DFT results

Ca₃Al₃SbSi₂O₁₄ (space group P321, No. 150)
functional: r²SCAN
remark: signs depend on the cell's orientation
electrons' part of the Pockels coefficient (r11): 0.43 pm/V
electrons' part of the Pockels coefficient (r41): 0.00 pm/V

SeS (space group C2, No. 5)
functional: r²SCAN and r²SCAN+rVV10
remark: signs depend on the cell's orientation
electrons' part of the Pockels coefficient (r61): 3.43 pm/V
electrons' part of the Pockels coefficient (r12): 3.46 pm/V
electrons' part of the Pockels coefficient (r63): 3.33 pm/V
electrons' part of the Pockels coefficient (r41): 1.78 pm/V
electrons' part of the Pockels coefficient (r22): 1.05 pm/V
electrons' part of the Pockels coefficient (r52): 1.88 pm/V

LaYZn2As2O2 (space group P4mm)
functional: r²SCAN
remark: signs depend on the cell's orientation
electrons' part of the Pockels coefficient (r33): -0.30 pm/V
electrons' part of the Pockels coefficient (r13): 0.13 pm/V
electrons' part of the Pockels coefficient (r51): 0.17 pm/V

MgAlON (space group Pca2₁, No. 29)
functional: r²SCAN
remark: signs depend on the cell's orientation
electrons' part of the Pockels coefficient (r33): -0.90 pm/V
electrons' part of the Pockels coefficient (r23): 0.19 pm/V
electrons' part of the Pockels coefficient (r13): 0.09 pm/V
electrons' part of the Pockels coefficient (r42): 0.18 pm/V
electrons' part of the Pockels coefficient (r51): 0.09 pm/V

CaB₃O₅(OH) (space group Pna2₁, No. 33)
functional: r²SCAN
remark: signs depend on the cell's orientation
electrons' part of the Pockels coefficient (r23): 0.48 pm/V
electrons' part of the Pockels coefficient (r42): 0.49 pm/V
electrons' part of the Pockels coefficient (r51): -0.23 pm/V
electrons' part of the Pockels coefficient (r13): -0.22 pm/V
electrons' part of the Pockels coefficient (r33): -0.40 pm/V

Ca2ZnSi2O7 (space group P-421m)
functional: r²SCAN
remark: signs depend on the cell's orientation
electrons' part of the Pockels coefficient (r41): 0.03 pm/V
electrons' part of the Pockels coefficient (r63): 0.03 pm/V

InS (space group P6̄m2, No. 187)
functional: r²SCAN and r²SCAN+rVV10
remark: signs depend on the cell's orientation
electrons' part of the Pockels coefficient (r22): 2.55 pm/V

AgP₃Se₆ (space group C2, No. 5)
functional: r²SCAN and r²SCAN+rVV10
remark: signs depend on the cell's orientation
electrons' part of the Pockels coefficient (r22): -3.36 pm/V
electrons' part of the Pockels coefficient (r41): -1.02 pm/V
electrons' part of the Pockels coefficient (r61): -1.05 pm/V
electrons' part of the Pockels coefficient (r52): -0.95 pm/V
electrons' part of the Pockels coefficient (r43): 0.70 pm/V
electrons' part of the Pockels coefficient (r32): 1.25 pm/V